Calculated properties

Crystal	Space group	Case	Method	Result
PtSi3P2	P1	-	HSE06 with spin–orbit coupling	undoped Seebeck coefficient (600 K) -211 μV/K; undoped Seebeck coefficient (900 K) -182 μV/K
BaFe₂AsP	I4mm	-	HSE06	calculated least direct gap 0.45 eV
Pb₂CuO₂BrCl	Cm	-	r²SCAN+rVV10	electron effective mass 1.80 electron masses
MgScNO	Pbcm	-	HSE06	electron effective mass 0.64 electron masses
Tl₂NpCl₄F₂	C2/m	-	r²SCAN+rVV10	other spins edge below the valence band top 0.96 eV; other spins edge above the conduction band bottom 0.38 eV
Cs₂Pb₂I₅Br	Amm2	-	BEEF-vdW	electron effective mass 0.22 electron masses
LaSbOSe2	P4/nmm	-	r²SCAN+rVV10	sunlight absorbed by an opaque piece 51 %; width of hyperbolic range 0.16 eV; mean interband ε2 from 800 to 2500 nm 29
Mg3HgTe4	I-42m	temperature: 300	Boltzmann equation in r²SCAN+rVV10	mean lattice thermal conductivity at 300 K by the Boltzmann equation in r2SCAN 1.90 W/(m K); lattice thermal conductivity in r2SCAN with dispersion forces at 300 K in the worst direction 1.78 W/(m K); ratio of the best direction's lattice thermal conductivity to the worst's at 300 K by the Boltzmann equation in r2SCAN 1.10; mean width of the phonons, as a share of their frequency, at 300 K by the Boltzmann equation in r2SCAN 1.91 %; share of the lattice thermal conductivity that is tunnelling between modes at 300 K by the Boltzmann equation in r2SCAN 4.12 %
ScMg₂Zn₃	P4/mmm	-	r2SCAN	wavelength (dip in reflectance) 450 nm; reflectance (dip in reflectance) 60 %
SrCu₂Zn₄	I4/mmm	-	r2SCAN	electrons per atom (filled shells, Cu 3d) 9.8; band centre from the Fermi level (filled shells, Cu 3d) -2.89 eV; electrons per atom (filled shells, Zn 3d) 10; band centre from the Fermi level (filled shells, Zn 3d) -7.50 eV
Sr₂MnRh₃Ge₄	P4̄m2	-	r2SCAN	electrons per atom (filled shells, Ge 4p) 3.0; band centre from the Fermi level (filled shells, Ge 4p) -3.11 eV
Ba2CuO3	Immm	-0.75% biaxial strain in the (001) plane	r2SCAN	lowest optical phonon at the zone centre (negative if imaginary) 89.88 cm⁻¹